Simulation summary

CeLaH2Se2 (P-6m2, No. 187) was studied in r2SCAN, where its mean Bader atomic volume of lanthanum equals 20.4 Å^3, its mean Bader atomic volume of cerium equals 19.8 Å^3, its mean Bader atomic volume of hydrogen equals 8.3 Å^3 and its mean Bader atomic volume of selenium equals 29.9 Å^3. P_Se (site 3 of 3) in Mo3TiS5Se3 (P3m1, No. 156) (1 in 9) was studied in GFN1-xTB (tight binding) (remark: doubtful: it relaxed to a cell whose proportions differ from the given one's by over 8%), where its density of states N(E) averaged over approximately EF ± 0.4 eV equals 0.436 states/eV per atom.